Calculations on ZnInAsSe (R3m) with r²SCAN yield a shear modulus of 28 GPa and a tensile modulus of 72 GPa.